DFT results

We ran HSE06 with r2SCAN's spin-orbit shift on MoSeTe on WSSe and found that its computed Eg(WSSe) is 1.904 eV and its computed Eg(MoSeTe) is 1.592 eV.
We ran HSE06 with r2SCAN's spin-orbit shift on a vertical InSe/MoSe2 heterostructure of monolayers and found that its computed Eg(MoSe2) is 1.79 eV and its computed Eg(InSe) is 2.39 eV.
When a vertical WTeSe/GaS heterostructure of monolayers is calculated with HSE06 with r2SCAN's spin-orbit shift, the computed Eg(GaS) is 3.297 eV and the computed Eg(WTeSe) is 1.493 eV.
When a vertical CdPSe3/ZrS2 heterostructure of monolayers is calculated with HSE06 with r2SCAN's spin-orbit shift, the computed Eg(ZrS2) is 1.98 eV and the computed Eg(CdPSe3) is 2.37 eV.